Computed values

orthorhombic AgAu2Zn (space group Imm2) | r2SCAN meta-GGA | energy above hull 35 meV/atom | cohesive energy 2.92 eV/atom | states at Fermi level 0.28 per eV per atom | unenhanced Sommerfeld coefficient 2.60 mJ/(mol K²) | density 14.17 g/cm³ | formation energy with spin-orbit coupling -0.130 eV/atom
Mg3Hf2TaN6 (space group C2/m) | r2SCAN meta-GGA | energy above hull 50 meV/atom | cohesive energy 6.07 eV/atom | states at Fermi level 0.15 per eV per atom | unenhanced Sommerfeld coefficient 4.2 mJ/(mol K²) | density 8.82 g/cm³ | formation energy with spin-orbit coupling -1.522 eV/atom
tetragonal Ti2CoPdCu2Al2 (space group P-4m2) | r2SCAN meta-GGA | energy above hull 19 meV/atom | cohesive energy 4.65 eV/atom | states at Fermi level 0.44 per eV per atom | unenhanced Sommerfeld coefficient 8.24 mJ/(mol K²) | density 6.75 g/cm³
trigonal ScZr3Zn8 (space group P3m1) | r2SCAN meta-GGA | energy above hull 25 meV/atom | cohesive energy 3.10 eV/atom | states at Fermi level 0.53 per eV per atom | unenhanced Sommerfeld coefficient 14.9 mJ/(mol K²) | density 7.02 g/cm³
rhombohedral YCo (space group R-3m) | r²SCAN+rVV10 | energy above hull 0.0 meV/atom | cohesive energy 4.76 eV/atom | states at Fermi level 0.58 per eV per atom | unenhanced Sommerfeld coefficient 2.72 mJ/(mol K²) | density 5.44 g/cm³
tetragonal Nb3IrPt2 (space group P4/mmm) | r2SCAN meta-GGA | energy above hull 0.0 meV/atom | cohesive energy 6.98 eV/atom | states at Fermi level 0.61 per eV per atom | unenhanced Sommerfeld coefficient 8.64 mJ/(mol K²) | density 14.84 g/cm³ | formation energy with spin-orbit coupling -0.678 eV/atom
tetragonal LaY3Ag4 (space group P4/mmm) | r2SCAN meta-GGA | energy above hull 14 meV/atom | cohesive energy 3.77 eV/atom | states at Fermi level 0.65 per eV per atom | unenhanced Sommerfeld coefficient 12.16 mJ/(mol K²) | density 7.00 g/cm³
rhombohedral MnTa3Te8 (space group R3m) | r²SCAN+rVV10 | energy above hull 43 meV/atom | cohesive energy 4.42 eV/atom | states at Fermi level 0.41 per eV per atom | unenhanced Sommerfeld coefficient 11.5 mJ/(mol K²) | density 8.23 g/cm³ | formation energy with spin-orbit coupling -0.379 eV/atom
rhombohedral BaRhIrCu (space group R3m) | r2SCAN meta-GGA | energy above hull 36 meV/atom | cohesive energy 4.80 eV/atom | states at Fermi level 0.63 per eV per atom | unenhanced Sommerfeld coefficient 5.92 mJ/(mol K²) | density 9.08 g/cm³ | formation energy with spin-orbit coupling -0.175 eV/atom
orthorhombic NdPdCd2 (space group Cmcm) | r2SCAN meta-GGA | energy above hull 0.0 meV/atom | states at Fermi level 0.40 per eV per atom | unenhanced Sommerfeld coefficient 3.80 mJ/(mol K²) | density 8.78 g/cm³
hexagonal Hf2PdAl3 (space group P63/mmc) | r2SCAN meta-GGA | energy above hull 0.0 meV/atom | cohesive energy 5.28 eV/atom | states at Fermi level 0.59 per eV per atom | unenhanced Sommerfeld coefficient 8.40 mJ/(mol K²) | density 8.93 g/cm³ | formation energy with spin-orbit coupling -0.684 eV/atom
orthorhombic SrNi3B (space group Imma) | r2SCAN meta-GGA | energy above hull 28 meV/atom | cohesive energy 4.60 eV/atom | states at Fermi level 0.39 per eV per atom | unenhanced Sommerfeld coefficient 4.55 mJ/(mol K²) | density 6.22 g/cm³
Ba2Ni4Ga3Sn (space group P-4m2) | r2SCAN meta-GGA | energy above hull 205 meV/atom | cohesive energy 3.74 eV/atom | states at Fermi level 0.61 per eV per atom | unenhanced Sommerfeld coefficient 14.5 mJ/(mol K²) | density 7.00 g/cm³ | formation energy with spin-orbit coupling -0.296 eV/atom
tetragonal Ca2CuZn3Al4 (space group P-4m2) | r2SCAN meta-GGA | energy above hull 62 meV/atom | cohesive energy 2.97 eV/atom | states at Fermi level 0.35 per eV per atom | unenhanced Sommerfeld coefficient 8.3 mJ/(mol K²) | density 3.94 g/cm³
hexagonal Y2Si (space group P-62m) | r2SCAN meta-GGA | energy above hull 35 meV/atom | cohesive energy 4.97 eV/atom | states at Fermi level 0.35 per eV per atom | unenhanced Sommerfeld coefficient 2.49 mJ/(mol K²) | density 4.48 g/cm³
cubic Cr3Co2N (space group P4132) | r2SCAN meta-GGA | energy above hull 152 meV/atom | cohesive energy 4.25 eV/atom | states at Fermi level 0.46 per eV per atom | unenhanced Sommerfeld coefficient 6.54 mJ/(mol K²) | density 7.34 g/cm³
orthorhombic CaPtSb (space group Pnma) | r2SCAN meta-GGA | energy above hull 0.0 meV/atom | cohesive energy 4.52 eV/atom | states at Fermi level 0.42 per eV per atom | unenhanced Sommerfeld coefficient 2.94 mJ/(mol K²) | density 8.85 g/cm³ | formation energy with spin-orbit coupling -1.063 eV/atom
monoclinic Ni8Si2As (space group C2/m) | r2SCAN meta-GGA | energy above hull 49 meV/atom | cohesive energy 4.83 eV/atom | states at Fermi level 0.58 per eV per atom | unenhanced Sommerfeld coefficient 15.0 mJ/(mol K²) | density 8.16 g/cm³
monoclinic Mg2In3Sn4 (space group C2/m) | r2SCAN meta-GGA | energy above hull 108 meV/atom | cohesive energy 2.61 eV/atom | states at Fermi level 0.34 per eV per atom | unenhanced Sommerfeld coefficient 7.11 mJ/(mol K²) | density 6.00 g/cm³ | formation energy with spin-orbit coupling 0.021 eV/atom
monoclinic TiPd8Cu2 (space group C2/m) | r2SCAN meta-GGA | energy above hull 20 meV/atom | cohesive energy 4.42 eV/atom | states at Fermi level 0.48 per eV per atom | unenhanced Sommerfeld coefficient 12.5 mJ/(mol K²) | density 10.81 g/cm³
Hf2MnAl3 (space group R-3m) | r2SCAN meta-GGA | energy above hull 8 meV/atom | cohesive energy 4.94 eV/atom | states at Fermi level 0.67 per eV per atom | unenhanced Sommerfeld coefficient 9.48 mJ/(mol K²) | density 8.06 g/cm³ | formation energy with spin-orbit coupling -0.483 eV/atom
orthorhombic Ca3Cu3Zn (space group Cmcm) | r2SCAN meta-GGA | energy above hull 0.0 meV/atom | cohesive energy 2.93 eV/atom | states at Fermi level 0.51 per eV per atom | unenhanced Sommerfeld coefficient 8.33 mJ/(mol K²) | density 4.15 g/cm³
hexagonal Zr3Ni2CuAl3 (space group P-62m) | r2SCAN meta-GGA | energy above hull 36 meV/atom | cohesive energy 5.15 eV/atom | states at Fermi level 0.46 per eV per atom | unenhanced Sommerfeld coefficient 9.81 mJ/(mol K²) | density 6.14 g/cm³
La2FeRu3 (space group R-3m) | r2SCAN meta-GGA | energy above hull 63 meV/atom | cohesive energy 5.34 eV/atom | states at Fermi level 0.93 per eV per atom | unenhanced Sommerfeld coefficient 13.08 mJ/(mol K²) | density 9.46 g/cm³